Simulation summary

- SnSi3O8 (space group C2): PBEsol shortest distance from O to its first shell of neighbours 1.618 Å, longest distance from O to its first shell of neighbours 1.635 Å